DFT results

formula  symmetry  system  theory  remark  result
triclinic Li$_3$Ni$_3$FeO$_8$  P$\bar{1}$, #2  -  r2SCAN+U  -  average atomic basin volume of lithium from Bader analysis 2.9 Å³; average atomic basin volume of nickel from Bader analysis 7.2 Å³; average atomic basin volume of iron from Bader analysis 7.4 Å³; average atomic basin volume of oxygen from Bader analysis 12.3 Å³
C9H10ClF2NPd  P-1  -  r2SCAN+rVV10 shifted to the HSE06 gap  -  refractive index in the long-wavelength limit 1.80; high-frequency dielectric constant ε$_∞$ 3.23; real part of the complex refractive index at 589 nm 1.84; Δn (long-wavelength limit) 0.329; birefringence Δn at 589 nm 0.369; Abbe number 26
L12 LaPd3  Pm-3m  -  DFT-r2SCAN  -  phonon cutoff frequency 159 cm^-1; mean phonon frequency 108 cm^-1; Debye temperature Θ$_D$ based on the mean phonon frequency ⟨ω⟩ 206 K; maximum phonon gap 0 cm^-1; ZPE 20.0 meV atom⁻¹; specific heat capacity at constant volume c$_V$ (T = 298 K) 0.213 J/g·K
orthorhombic ordered Mg$_{0.5}$Cd$_{0.5}$O  Pmmn, #59  -  DFT-r2SCAN  -  C11 263 GPa; C12 100 GPa; C13 85.6 GPa; C22 241 GPa; C23 123 GPa; C33 271 GPa
triclinic C$_{24}$H$_{26}$N$_6$O$_4$  P$\bar{1}$, #2  -  r2SCAN+rVV10  -  formation energy per atom -0.18 eV atom⁻¹
trigonal In$_3$Ga$_4$BSb$_8$  P3m1, #156  -1.2% uniaxial strain parallel to [11$\bar{2}$0]  DFT-r2SCAN  -  average strain perpendicular to the loading direction 0.281 %
cubic Ca$_3$Pd$_6$Ga$_2$  Im$\bar{3}$m, #229  -  DFT-r2SCAN  -  Re ε$_r$ at 633 nm wavelength -4.7; imaginary relative permittivity (2nk) at 633 nm 16
amorphous SrTiO$_3$  -  niobium-for-titanium substitution ($\mathrm{Nb_{Ti}}$), mean value for the sites sampled  DFT-HSE06  this method failed its lab check; a learned potential made the glass; the carrier often lies away from the defect  (0/−) level relative to the valence band maximum 4.07 eV; (0/−) level's depth below the conduction band minimum 0.73 eV; (+/−) level relative to the valence band maximum 4.02 eV; (+/−) level's depth below the conduction band minimum 0.78 eV
orthorhombic BaAgAu$_3$  Cmcm, #63  -  DFT-r2SCAN  -  mean atoms-in-molecules (AIM) charge on Ba 1.42 e; mean atoms-in-molecules (AIM) charge on Ag 0.00 e; mean atoms-in-molecules (AIM) charge on Au -0.48 e
orthorhombic CsBaMnO$_4$  Pnma, #62  -  r2SCAN+U  -  site-resolved magnetic moment (Mn) 1.54 Bohr magnetons
trigonal Ca$_3$TeSe$_2$  P$\bar{3}$m1, #164  300 K  r2SCAN+rVV10  -  median MFP of heat-carrying phonons 33 nm; median v$_g$ of heat-carrying phonons 2.2 km s⁻¹; median τ of heat-carrying phonons 14 ps
tetragonal NaCr$_2$ThO$_8$  I$\bar{4}$m2, #119  -  r2SCAN+U  -  m$_e$*[001] 4.1 mₑ
monoclinic Ag$_2$AuZn$_6$  C2/m, #12  -  DFT-r2SCAN  -  reflectance (λ = 450 nm) 67 %; reflectance (λ = 550 nm) 75 %; reflectance (λ = 633 nm) 83 %; reflectance (λ = 650 nm) 84 %
orthorhombic CaMgSi  Pnma, #62  lanthanum-for-calcium substitution ($\mathrm{La_{Ca}}$)  DD-RSH-CAM  -  (+/0) level relative to the valence band maximum 0.19 eV; (+/0) level's depth below the conduction band minimum 0.01 eV
orthorhombic Ag(HF$_2$)$_2$  Fddd, #70  -  r2SCAN+rVV10  -  distance to the convex hull 51 meV atom⁻¹; cohesive energy per atom 3.11 eV atom⁻¹; D$_{calc}$ 4.10 g/cm^3
amorphous Si$_{16.2}$Al$_{13.1}$Mg$_{9.3}$O$_{61.4}$  -  -  r2SCAN+rVV10  a learned potential made the glass  harmonic lattice specific heat C$_V$ at 100 K 0.264 J/g·K; harmonic lattice specific heat C$_V$ at 150 K 0.433 J/g·K; harmonic lattice specific heat C$_V$ at 200 K 0.576 J/g·K; harmonic lattice specific heat C$_V$ at 250 K 0.692 J/g·K; harmonic lattice specific heat C$_V$ at 300 K 0.786 J/g·K; harmonic lattice specific heat C$_V$ at 400 K 0.922 J/g·K